non-crystalline Zr–Cu–Ni–Ta (53 at.% Zr, 20 at.% Cu, 16 at.% Ni and 11 at.% Ta); r2SCAN (remark: a learned potential made the glass); Kubo-Greenwood resistivity at 300 K: 158 μΩ cm
Al$_5$Ga$_3$As$_6$Sb$_2$ (space group No. 8); HSE06 (remark: doubtful: it includes the strain energy of another functional's geometry); energy of formation: -0.46 eV per atom
RuPtNi$_2$ (space group No. 123), Au-on-Pt substitution (AuPt), 1 out of 8; MVS; density of states within about 0.4 eV of the Fermi level: 1.234 states/eV per atom
SnO (space group Pmn21), +2% biaxial strain in the (001) plane, other dimensions held; LDA (remark: doubtful: it relaxed to a cell whose proportions differ from the given one's by over 8%); lowest optical phonon at the zone centre (negative if imaginary): 99.53 cm⁻¹
NbVO$_5$ (space group No. 75); r2SCAN; electronic permittivity by r2SCAN: 5.18
SrZnAsF (space group P4/nmm); r2SCAN; bulk modulus: 60 GPa
SrCu$_2$(BO$_3$)$_2$ (space group No. 140); HSE06; computed band gap: 3.85 eV
VIr (space group No. 63), 193Ir Mössbauer spectrum; r2SCAN; isomer shift against Ir metal (Ir): 1.23 mm/s
high-pressure clinoenstatite (MgSiO$_3$) (space group No. 15), (110) surface plane, outermost layer O, subsurface Mg; r2SCAN; filled surface states above valence top: 0.46 eV; empty surface states below conduction bottom: 0.17 eV; tensile surface stress averaged over directions: 1.6 N/m
Zn$_2$LaBiO$_6$ (space group No. 148), strained +5.4% in shear between [11$\bar{2}$0] and [1$\bar{1}$00]; SCAN; computed band gap: 2.15 eV
Sr$_2$PtIn$_6$ (space group No. 164); r2SCAN; interband ε2 (3 eV): 11; interband ε2 (5 eV): 4.4
WMoPt2 (space group P4/mmm), on the lattice of WMoRh2; PET-OMat-S (machine-learned potential); lowest optical phonon at the zone centre (negative if imaginary): 103.7 cm⁻¹
ZrPdZnAl (space group No. 216); r2SCAN; interband ε2 (3 eV): 12; interband ε2 (5 eV): 14
Sr4PS2Cl (space group I4/mmm); r²SCAN+rVV10; mean electron mass: 0.41 electron masses
Ti$_3$Mo$_2$Al (space group No. 123), 4 GPa; HSE06; volume: 15.6 Å³ per atom
BaCaBiAmO$_6$ (space group No. 2); r2SCAN; energy above hull: 62 meV/atom; cohesive energy: 5.08 eV/atom; density: 7.62 g/cm³; formation energy with spin-orbit coupling: -2.515 eV/atom
CsAuS$_2$ (space group No. 127); PBEsol+D3(BJ); energy of formation: -0.68 eV per atom
WPt$_2$ (space group No. 71); r2SCAN; unscreened plasma energy of free electrons: 6.08 eV; least unscreened plasma energy over polarisations: 3.95 eV; sunlight absorbed by an opaque piece: 39 %; daylight through a 10 nm film: 15 %; width of hyperbolic range: 0.18 eV; mean interband ε2 from 800 to 2500 nm: 28
CuAl$_2$AsSe$_2$ (space group No. 119); HSE06; computed band gap: 1.83 eV
Sc$_3$MgCo$_2$ (space group No. 166); r2SCAN; largest atomic moment: 1.70 μB; magnetisation: 0.00 T; size of the spin polarisation at Fermi level: 0.00 %; lead of parallel spins over the best other order: -22 meV per magnetic atom
HgZn3SSe3 (space group P3m1); r2SCAN; lowest optical phonon at the zone centre (negative if imaginary): 24.39 cm⁻¹
Cs2Pt(CN)4 (space group Imma); r²SCAN shifted to the HSE06 gap; refractive index at 589 nm (along a): 1.58; refractive index at 589 nm (along b): 1.77; refractive index at 589 nm (along c): 1.77
orthorhombic tridymite (SiO$_2$) (space group No. 20), biaxial ε$_∥$ = -1%, (100) plane; PBEsol; lowest optical phonon at the zone centre (negative if imaginary): 47.65 cm⁻¹
SrLaCrSnO$_6$ (space group No. 7); r²SCAN+U; effective density of valence states at 300 K: 1.8e+20 per cm³; distance to the next valence band of its spin: 0.00 eV; distance to the valence top of the other spin: 1.16 eV
Sr$_2$CaAsN (space group No. 74); r²SCAN+rVV10; distance to the next valence band: 0.09 eV
La$_2$CrPdAs$_2$O$_2$ (space group No. 115); r²SCAN with spin–orbit coupling; orbital moments (spins along c, Cr): -0.037 μB; orbital moments (spins along c, Pd): 0.039 μB; orbital moments (spins along a, Pd): 0.030 μB
a-Al$_{0.5}$Ga$_{0.5}$O$_{0.91}$N$_{0.39}$/GaN stack; r²SCAN with hybrid band edges (remark: a learned potential made the glass); hole barrier: 0.102 eV
hexagonal NbN (10$\bar{1}$0) on a tetragonal InGaAs$_2$ (001) [zincblende (100)] substrate; r²SCAN+rVV10; shortest distance across: 1.97 Å; interface dipole: 0.53 eV
Cs$_2$CuAuCl$_6$ (space group No. 139); r²SCAN+rVV10; computed band gap: 0.38 eV
Ba$_2$Ge (space group No. 62), vacant Ge site (VGe); DD-RSH-CAM (remark: further charges may be stable); transition level above valence band (+2/+1): 0.18 eV; transition level below conduction band (+2/+1): 0.01 eV; transition level above valence band (+1/0): 0.19 eV; transition level below conduction band (+1/0): 0.00 eV
MnWB (space group P4/mbm), on the lattice of MoWB; PBEsol; transverse speed of sound in a polycrystal: 3.053 km/s; elastic Debye temperature: 437.7 K
B3P2Sb (space group Imm2); PBEsol; shear modulus (Hill average): 128.7 GPa; Young's modulus (Hill average): 297.7 GPa; Poisson's ratio (Hill average): 0.156; Vickers hardness (empirical estimate): 19.44 GPa; longitudinal speed of sound in a polycrystal: 8.408 km/s